1. RaSeO3 (P21/m): r2SCAN energy above hull 0.0 meV/atom, cohesive energy 4.52 eV/atom, density 6.25 g/cm³, formation energy with spin-orbit coupling -2.009 eV/atom
2. CaIrZn11 (C2/m): r2SCAN states at the Fermi level per eV per atom of its element (Ca 3d) 0.75, states at the Fermi level per eV per atom of its element (Ir 5d) 0.57, states at the Fermi level per eV per atom of its element (Zn 3d) 0.009
3. Sr5MgGa4 (P4/mmm): r2SCAN absorption of a small sphere in water (400 to 700 nm) 32 μm²/μm³, absorption of a small sphere in water (700 to 1350 nm) 5.9 μm²/μm³
4. alpha-cuprous tetrachloroaluminate: r2SCAN (remark: without LO-TO splitting) top optical phonon 511 cm-1